DFT results

Crystal	Space group	Case	Theory	Remark	Result
C17H11Cl2N3O	P-1	-	r²SCAN with spin–orbit coupling	-	valence-band spin splitting 0.00 meV; valence-band linear Rashba/Dresselhaus spin-splitting coefficient 0.00 eV Å; magnitude of the conduction-band spin splitting 0.00 meV; coefficient α of the linear-in-k spin splitting in the conduction band 0.00 eV Å
CaReO4Cl·2H2O	Cmcm	-	r2SCAN	-	elastic constant C11 63.7 GPa; elastic constant C12 21.7 GPa; elastic constant C13 32.6 GPa; elastic constant C22 52.2 GPa; elastic constant C23 29.5 GPa; elastic constant C33 69.1 GPa
VMn2Co5	I4/mmm	-	r²SCAN with spin–orbit coupling	-	mL(V) with spins along the a direction -0.012 μB
Ag2MgGeSe4	I-4	temperature: 300 K	r²SCAN+rVV10	-	phonon frequency below which 50% of the heat is carried 34 cm^-1; phonon frequency below which 90% of the heat is carried 103 cm^-1
BaPt2As	I-42d	uniaxial strain ∥ [110]: -2%	HSE06	-	strain energy 1.012 meV atom⁻¹; longitudinal stress in uniaxial tension (+) or compression (−) -0.606 GPa
Sc2CF2	P-3m1	iron-for-scandium substitution (Fe_Sc)	r²SCAN+rVV10 with HSE06 band edges	further charges may be stable	ZPL energy for hole capture by the -1 charge state 1.12 eV; lattice relaxation energy for hole capture by the -1 charge state 0.54 eV; average phonon energy for hole capture in charge state -1 63 meV; S (Huang–Rhys, lower bound) for h⁺ capture at q = -1 8.6; classical hole capture barrier (q = -1) 0.15 eV; emission peak energy for radiative hole capture in charge state -1 0.57 eV
beta-USi2	P6/mmm	-	r2SCAN	-	⟨V_Bader⟩(U) 20.8 Å³; ⟨V_Bader⟩(Si) 17.5 Å³
Pb3Cu3(PO4)4	C2/c	-	r2SCAN	-	Cu-projected spin moment magnitude from a calculation with spin-orbit coupling 0.70 μB; total ms (with SOC) 1.00 μB per formula unit